Simulation summary

When tetragonal NaGdCu2F8 (space group I422, #97) is calculated with PBE+U, the net magnetic moment is 9.0 μB/formula unit. We ran PBEsol on MoNi3Ag4 (space group R3m) (remark: another spin order may be lower) and found that its total spin moment is 1.14 μB per formula unit. When monoclinic ZrTiNb2S8 (space group C2/m, #12) is calculated with r2SCAN, the magnetic moment per formula unit is 0.00 μB. When tetragonal Co3Ni3Cd2N2 (space group P4mm, #99) is calculated with r2SCAN (remark: another spin order may be lower), the net moment per formula unit is 4.25 μB. We ran r2SCAN on hexagonal Fe2(SeO3)3 (space group P6_3/m, #176) (remark: in its own antiferromagnetic order) and found that its magnetic moment is 0.00 μB per formula unit. We ran r2SCAN+U on La4MgMo2O12 (space group P-1) and found that its total magnetic moment is 0.00 μB/formula unit. We ran r2SCAN on CuMgMo2N3 (space group Pc) and found that its magnetic moment is 0.00 μB per formula unit. When monoclinic K3GaO3 (space group C2/m, #12) is calculated with r2SCAN, the total magnetic moment is 0.00 μB per formula unit. We ran r2SCAN+U on orthorhombic RbNpSbO6 (space group Imma, #74) and found that its magnetic moment is 0.00 μB per formula unit. When CsHfF5 (space group Cmm2) is calculated with r2SCAN, the net moment is 0.00 μB/formula unit. When trigonal Nb7B2C6 (space group P-3m1, #164) is calculated with r2SCAN, the total magnetic moment per formula unit is 0.00 μB. We ran r2SCAN on Ba2NiAs2 (space group P21/c) and found that its total magnetic moment is 0.00 μB per formula unit. We ran PBEsol on orthorhombic Fe4AsP (space group Imma, #74) (remark: not the ground state; doubtful: it relaxed to a cell whose proportions differ from the given one's by over 8%) and found that its magnetic moment is 5.63 μB per formula unit. When monoclinic Na4PbMgIn2Se2S6 (space group P2/m, #10) is calculated with r2SCAN, the net magnetic moment is 0.00 μB per formula unit. We ran HSE06 on cubic RbSbF6 (space group Fm-3m, #225) and found that its magnetic moment is 0.00 μB per formula unit. When orthorhombic Sm3O4Br (space group Cmcm, #63) is calculated with PBE (remark: 4f moments left out), the total spin moment per formula unit is 0.00 μB.